Simulation summary

r²SCAN predicts that cubic BAs in F-43m (+2% uniaxial strain along [001]) has a volumetric mass density of 5.127 g cm⁻³, an average nearest-neighbour interatomic distance of 2.082 Å, a minimum distance from B to its nearest neighbors of 2.082 Å, a first-shell B bond distance (max.) of 2.082 Å and a mean transverse strain ε_trans of -0.351 %. Experimentally, unstrained BAs (F-43m) has a density of 5.22 g/cm³.
r²SCAN predicts that the (102) surface of TiMnPt2 in I4/mmm has a workfunction of 3.85 eV.
r2SCAN with HSE06 band edges gives F on O's site in HgCdO2 in R-3m (remark: further charges may be stable) a zero-phonon line (ZPL) for hole capture at q = 0 of 1.63 eV and a mean energy of the phonons coupled to hole capture by a centre of charge 0 of 46 meV.
HSE06 + SOC predicts that negative charge carriers (e⁻) in ilmenite sodium antimonate has a maximum PF/τ at 300 K of 2.7 ×10¹⁰ W/(m K² s), a maximum PF/τ at 600 K of 7.5 ×10¹⁰ W/(m K² s) and a maximum PF/τ at 900 K of 13 ×10¹⁰ W/(m K² s).
LDA gives Nb2NiRu in P4/mmm, tetragonal (periodic 1/1 multilayer) (remark: doubtful: it includes the strain energy of another functional's geometry) an enthalpy of formation of -0.16 eV atom⁻¹.
r²SCAN predicts that cubic lanthanum oxyfluoride in F-43m, cubic has an n-type DOS effective mass of 20 m₀, a conduction band effective density of states Nc at 300 K of 2.2e+21 cm⁻³, a spacing of the two lowest CBs of 0.50 eV, a valence-band hole effective mass of 8.0 m₀, a DOS effective mass m*_DOS (holes) of 24 m₀ and an effective density of states in the valence band at 300 K of 2.9e+21 cm⁻³.
r²SCAN predicts that the (100) facet of Ba2MgTeO6 in Fm-3m, cubic (outermost layer a half layer of Ba, subsurface O) has a surface energy σ of 1.30 J/m².
r²SCAN predicts that Sr2IrAl in R3m has an incompressibility of 29 GPa.